We ran r2SCAN on orthorhombic Y3Ni4In4 in Immm, orthorhombic and found that its absorptive part of the interband relative permittivity at 0.5 eV is 95, its absorptive part of the interband relative permittivity at 0.75 eV is 52, its absorptive part of the interband relative permittivity at 1 eV is 31, its absorptive part of the interband relative permittivity at 1.25 eV is 23, its absorptive part of the interband relative permittivity at 1.5 eV is 21 and its absorptive part of the interband relative permittivity at 2 eV is 17.
We ran r2SCAN+rVV10 on monoclinic Ag2HgGeTe3Se in Cm, monoclinic and found that its shortest Ge–Se bond length is 2.37 Å, its shortest Ag–Se bond length is 2.59 Å, its shortest Ge–Te bond length is 2.62 Å and its shortest Hg–Te bond length is 2.81 Å.
We ran PET-OMAD-S (machine-learned potential) on trigonal Pb3Sn3S2Se4 in P-3m1, trigonal (+0.75% uniaxial strain along [1-100]) and found that its mean atomic volume is 26 A^3/atom.
We ran r2SCAN+U shifted to the HSE06 gap on rhombohedral Ti8O13 in R-3, rhombohedral and found that its calculated absorption onset relative to the band gap is 0.00 eV, its energy at which direct absorption first reaches 10 per micrometre is 1.98 eV, its optical absorption coefficient for vertical transitions at a wavelength of 589 nm is 15 per μm and its limiting efficiency of a 0.5-micrometre-thick solar cell based on the direct absorption spectrum is 26.3 %.
We ran HSE06 + spin-orbit coupling on hole carriers in orthorhombic Zn2TaN3 in Cmc21, orthorhombic and found that its max. power factor/τ (T = 300 K) is 10 ×10¹⁰ W/(m K² s), its max. power factor/τ (T = 600 K) is 22 ×10¹⁰ W/(m K² s) and its max. power factor/τ (T = 900 K) is 33 ×10¹⁰ W/(m K² s).
When tetragonal Ba5Mg4Ga4 in I4/m, tetragonal is calculated with r2SCAN, the mean atomic volume is 32 A^3/atom.
We ran r2SCAN+SOC on L12 Pt3Ag in Pm-3m, cubic and found that its formation energy per atom is 0.0 eV per atom.
We ran r2SCAN+rVV10 on monoclinic AgCuSb2Se4 in C2, monoclinic and found that its elastic modulus c44 is 14.4 GPa, its elastic modulus c55 is 19.6 GPa, its elastic modulus c66 is 24.1 GPa, its elastic modulus c15 is -3.2 GPa, its elastic modulus c25 is 1.0 GPa and its elastic modulus c35 is 4.2 GPa.
We ran r2SCAN+rVV10 shifted to the HSE06 gap on TaOBr2Cl in C2/m and found that its static index of refraction (electronic only) is 2.16, its high-frequency dielectric constant is 4.64, its real refractive index (589 nm) is 2.27, its zero-frequency electronic birefringence Δn(0) is 0.158, its birefringence (λ = 589 nm) is 0.197 and its Abbe value is 13.
When I41/amd Sn(101) on I41/a NbO2(100) is calculated with r2SCAN+rVV10 with HSE06 band edges (remark: this method failed a lab check: a barrier's change between two metals on one substrate), the Φ_Bn is 0.38 eV and the Φ_Bp is 1.13 eV.
When trigonal HgGa2Si6S2 in P-3m1, trigonal is calculated with r2SCAN+rVV10, the mean atomic volume is 22 A^3/atom.
We ran r2SCAN on a v_O^{0} center in monoclinic TaO(AsO4) in C2/c, monoclinic (O-rich) and found that its defect formation enthalpy ΔH_f is 2.3 eV.
When rhombohedral IrAg in R-3m, rhombohedral is calculated with r2SCAN, the magnetic moment is 0.3 Bohr magnetons per atom.
We ran r2SCAN+U on MnZrO4 in P2/c and found that its Mn-site V_zz is 2.22 ×10²¹ V/m², its asymmetry parameter of the electric field gradient at Mn is 0.01, its modulus of the manganese nuclear quadrupole coupling e²Qq/h is 17.7 MHz, its frequency of the uppermost Mn NQR line is 5.31 MHz, its Zr-site V_zz is -11.8 ×10²¹ V/m² and its asymmetry parameter of the electric field gradient at Zr is 0.49.
When a v_Cl^{0} center (4-fold site) in a sheet of LiZnCl3 (40-atom cell) is calculated with PBEsol (remark: doubtful), the ionization potential is 4.8 eV.
When tetragonal TaNb2Mo in I4/mmm, tetragonal is calculated with r2SCAN, the bulk modulus B_0 is 201 GPa.
When trigonal ZrCu2P2 in P-3m1, trigonal is calculated with r2SCAN, the unscreened plasma energy of the conduction electrons is 2.74 eV, the smallest principal Drude plasma energy ħω_p is 2.48 eV, the lowest-energy plasmon is 19.11 eV, the α_s (opaque sample) is 52 %, the T_vis of a 10 nm film is 26 % and the hyperbolic window width is 0.00 eV.
When La2Ni3/GaN(10-10) is calculated with r2SCAN with HSE06 band edges (remark: this method failed its lab check), the Φ_Bn is 0.94 eV and the Φ_Bp is 2.21 eV.
We ran HSE06 on dietzeite (Ca2CrO4(IO3)2·H2O) and found that its calculated smallest valence-to-conduction band separation at the same k-point is 4.26 eV, its calculated band-gap energy (incl. SOC) is 4.26 eV and its calculated E_g^dir (with SOC) is 4.26 eV.
We ran r2SCAN+rVV10 with HSE06 band edges on In(101) on ZrO2(111) (baddeleyite type) and found that its Φ_Bn is 0.99 eV.
When cubic Al2RuCu in Fm-3m, cubic is calculated with PBEsol, the bulk modulus B_0 is 175 GPa.
When tetragonal Sr2ZnN2 in I4/mmm, tetragonal (at 300 K) is calculated with r2SCAN, the a-axis phonon thermal conductivity κ_ph is 6.7 W/(m·K), the lattice thermal conductivity along [010] is 6.7 W/(m·K) and the lattice thermal conductivity along [001] is 8.2 W/(m·K).
When BaSrSi2 in Pmc21 is calculated with r2SCAN, the PDOS(E_F) of barium 5d orbitals per eV per atom of Ba is 0.27, the PDOS(E_F) of strontium 4d orbitals per eV per atom of Sr is 0.22 and the PDOS(E_F) of silicon 3p orbitals per eV per atom of Si is 0.095.
We ran HSE06 + spin-orbit coupling on n-type carriers in orthorhombic AgBiSCl2 in Cmcm, orthorhombic and found that its thermoelectric power at 300 K and a carrier density of 1e+18 cm⁻³ is -494 μV/K, its thermoelectric power at 300 K and a carrier density of 1e+19 cm⁻³ is -298 μV/K, its thermoelectric power at 300 K and a carrier density of 1e+20 cm⁻³ is -123 μV/K and its thermoelectric power at 300 K and a carrier density of 1e+21 cm⁻³ is -25 μV/K.